Calculated properties

formula; space group; theory; result
Ba₂CuSe₃; P6̄; PW91; cell volume V (6 atoms) 240.9 Å³
Cd₂Zn₂Se₂TeS; P31m; PBEsol; "unit cell volume 612.9 Å³; number of atoms in the cell 24"
zincblende AlSb; -; r2SCAN; volume of the conventional unit cell (8 atoms) 236.4 Å³
Ca₂InBi₂; P6₃/mmc; r2SCAN+rVV10; "unit-cell volume (Z = 2) 312.6 Å³; volume per atom 31.26 Å³"
Cu₇Cd₄As; Pnnm; r2SCAN; "unit-cell volume (Z = 2) 355.4 Å³; volume per atom 14.81 Å³"
CsHF₂; I4/mcm; SevenNet-0 (machine-learned potential); unit-cell volume (16 atoms) 308.1 Å³
VTa₂N₃; P6̄m2; rSCAN; cell volume (6 atoms) 60.51 Å³
BaCoIrCu; Cm; PBEsol; "cell volume V 166.4 Å³; number of atoms in the cell 8; volume per atom 20.80 Å³"